DFT results

MgPd$_{5}$Si$_{2}$ (Immm, orthorhombic) by DFT-r2SCAN => volume of the unit cell 251.5 Å³, number of atoms in the cell 16, volume per atom 15.72 Å³